First-principles data

formula & symmetry & case & functional & remark & result \\
\hline
TlNaBr$_4$ & Cmcm & - & hybrid DFT (HSE06) & - & calculated band gap 2.6 eV \\
ZrGaSn & Cmcm & - & DFT (r2SCAN) & - & ε′(633 nm) 6.7; imaginary part of the dielectric function at 633 nm 28 \\
Nb$_5$Ge & Cmmm & - & DFT (r2SCAN) & - & unscreened plasma energy ħω_pl 3.7 eV; Fermi velocity v$_F$ (rms) 0.37 ×10⁶ m/s; logarithmic average phonon frequency ω$_{log}$ 16 meV; Allen–Dynes root-mean-square phonon frequency ω$_2$ 19 meV; product λ⟨ω²⟩ of electron-phonon coupling strength and mean-square phonon energy 200 meV²; λ-weighted median phonon energy 18 meV \\
Ag$_3$K$_3$AsP & R3m & - & DFT (LDA) & - & directional harmonic mean hole mass ⟨1/m$_h$*⟩⁻¹ 0.407 m₀ \\
Ca11Al14O32 & C2 & electrons & HSE06 with spin–orbit coupling & - & Seebeck coefficient (1e+18 cm⁻³ doping, 900 K) -557 μV/K; Seebeck coefficient (1e+19 cm⁻³ doping, 900 K) -360 μV/K; Seebeck coefficient (1e+20 cm⁻³ doping, 900 K) -175 μV/K \\
GaAgP$_2$S$_6$ & Pbca & - & r²SCAN+rVV10 & - & hole density-of-states effective mass 8.8 m₀; 300 K effective density of valence-band states N$_V$ 6.6e+20 cm⁻³; E(VB) − E(VB−1) 0.00 eV \\
AuHf$_2$B$_2$ & Cmmm & - & DFT (r2SCAN) & - & lightness in the CIE L*a*b* color space 68; CIELAB a* (+ red, − green) 5; CIE b* 2; CIELAB chroma 5 \\
Cd$_2$Hg$_2$MgSe$_5$ & I$\bar{4}$m2 & - & r²SCAN+rVV10 & - & ΔE$_f$ -0.7 eV per atom \\
Zn$_2$MgO$_3$(100) & Cmc2$_1$ & - & DFT (r2SCAN) & - & surface energy 1.2 J m-2 \\
Mg$_2$CaSbN & P4/mmm & 300 K & DFT (r2SCAN) & - & median phonon mean free path for heat conduction 11 nm; κ-weighted median phonon speed 3.1 km/s; median phonon lifetime (heat-carrying modes) 3.9 ps \\
melt-quenched amorphous Si–Mg–Al–O (19.1 at.% Si, 10.3 at.% Mg, 8.8 at.% Al and 61.8 at.% O) & - & - & r²SCAN+rVV10 & a learned potential made the glass & ε$_∞$ 2.47; static dielectric constant (electronic + ionic) 6.66 \\
LaCu2SbAs & P4/nmm & - & DFT (r2SCAN) & - & partial DOS of La 5d states at E$_F$ per eV and La atom 0.16; partial DOS of La 4f states at E$_F$ per eV and La atom 0.094; partial DOS of Cu 3d states at E$_F$ per eV and Cu atom 0.069; partial DOS of Sb 5s states at E$_F$ per eV and Sb atom 0.005; partial DOS of Sb 5p states at E$_F$ per eV and Sb atom 0.12; partial DOS of As 4s states at E$_F$ per eV and As atom 0.028 \\
Sb$_3$AsS$_6$ & Pmc2$_1$ & - & r²SCAN+rVV10 & - & electron occupation of the 3p subshell per sulfur atom 4.5; occupied S 3p band center relative to the valence band maximum -2.70 eV \\
Li5NbO5 & C2/m & Li vacancy, site 2a at 0 0 0, in the growth that favours it most & r²SCAN with HSE06 band edges & - & ΔE$_f$(q = +2) with the Fermi energy at the VBM 0.34 eV; ΔE$_f$(q = 0) with the Fermi energy at the VBM 1.63 eV; ΔE$_f$(q = -1) with the Fermi energy at the VBM 2.96 eV \\
HfY$_2$O$_5$ & Cmcm & point defect $\mathrm{Fe_{i}}$ & r²SCAN, against HSE06's band edges & - & E$_C$ − E$_D$ 0.87 eV; acceptor ionization energy 5.02 eV; ionisation energy of the defect's deepest level with respect to the closer band edge 2.47 eV \\
Ti(0001)/β-silicon nitride-structured Si$_3$N$_4$(10$\bar{1}$0) stack & - & - & r²SCAN+rVV10 with HSE06 band edges & - & n-SBH 2.81 eV \\
K$_2$MgC$_2$O$_6$ & R$\bar{3}$m & - & DFT (r2SCAN) & without LO-TO splitting & highest-frequency Γ mode without LO–TO splitting 1444 cm-1 \\
tetragonal ordered In0.5Ga0.25Al0.25Sb & P-4m2 & - & r²SCAN+rVV10 & - & directional harmonic mean hole mass ⟨1/m$_h$*⟩⁻¹ 0.073 m₀ \\
Pd$_4$SrO$_8$ & R$\bar{3}$m & - & DFT (r2SCAN) & - & C$_{11}$ 203 GPa; C$_{12}$ 73.8 GPa; C$_{13}$ 44.0 GPa; C$_{33}$ 95.3 GPa; C$_{44}$ 21.3 GPa; C$_{14}$ -6.3 GPa \\
SiO$_2$ & Cmcm & - & DFT (r2SCAN) & - & conduction-band density-of-states effective mass 0.62 m₀; conduction-band effective DOS at 300 K 1.2e+19 cm⁻³; energy difference between the first and second conduction bands 2.04 eV; hole effective mass 1.8 m₀; hole density-of-states effective mass 5.6 m₀; 300 K effective density of valence-band states N$_V$ 3.3e+20 cm⁻³ \\
Sr$_4$Cl$_3$FAt$_4$ & I$\bar{4}$2m & - & PET-MAD-S 1.6+D3(BJ) (machine-learned potential) & - & minimum optical phonon frequency ω$_{min}$ at the Γ point (imaginary modes negative) 34.06 cm-1 \\
TcCsH$_2$F$_8$ & P$\bar{1}$ & - & DFT (r2SCAN) & - & Curie–Weiss temperature 0.78 K \\
TiMoSe$_4$ & P$\bar{6}$m2 & - & hybrid DFT (HSE06) & doubtful: the gap is so narrow that the bands may be crossed or inverted & calculated E$_g$^dir 1.344 eV \\
TiMnF$_6$(100) & Fm$\bar{3}$m & F termination above MnTiF$_4$ & r²SCAN+U & - & mean of the two principal surface stresses (tension positive) 0.9 N/m \\